We ran r²SCAN on KRb3Ag2Sb2 in Pm and found that its formation energy is -0.5 eV/atom.
When C16H14Br2N2O2 in P2_1/c, #14 is calculated with r²SCAN, the r2SCAN gap without the coupling is 3.69 eV.
We ran r2SCAN+rVV10 on R-3 Pd20Te7(10-11) on Pmn21 Cu2MgSiS4(110), fit 2 (remark: this method failed a lab check: work of separation) and found that its work of separation is 0.752 J/m².
We ran r2SCAN+U on Cr3FeZn2O8 in R-3m, #166 (temperature: 300 K) and found that its frequency below which heat is carried (50%) is 72 cm-1 and its frequency below which heat is carried (90%) is 202 cm-1.
We ran r²SCAN on In3TiSc4 in I4/mmm, #139 and found that its resistivity times mean free path along worst axis is 71.1 ×10⁻¹⁶ Ω m².
We ran HSE06+D3 on ε-TeI4 (remark: doubtful: the step to a band edge, which was taken from another method's bands, may not hold here) and found that its theoretical smallest direct gap is 2.556 eV.
We ran r²SCAN on Pt3Rh2Sc4 in C2/m, #12 and found that its electrons per atom (filled shells, Sc 3d) is 1.8, its band centre from the Fermi level (filled shells, Sc 3d) is -2.68 eV, its electrons per atom (filled shells, Rh 4d) is 8.5, its band centre from the Fermi level (filled shells, Rh 4d) is -2.41 eV, its electrons per atom (filled shells, Pt 5d) is 9.0 and its band centre from the Fermi level (filled shells, Pt 5d) is -3.49 eV.
We ran r2SCAN+rVV10 and r2SCAN on AsSeS in P2_1, #4 and found that its elastic constant (C46) is -0.8 GPa.